formula & space group & method & remark & result \\
\hline
NbWZr$_2$S$_8$ & P3m1 & GFN1-xTB (tight binding) & doubtful: it relaxed to a cell whose proportions differ from the given one's by over 8% & unit cell volume (12 atoms) 229.3 Å³; volume per atom 19.10 Å³ \\
Hg2SCN & C2/m & r2SCAN+D4 & - & unit-cell volume (Z = 4) 434.6 Å³; volume per atom 21.73 Å³ \\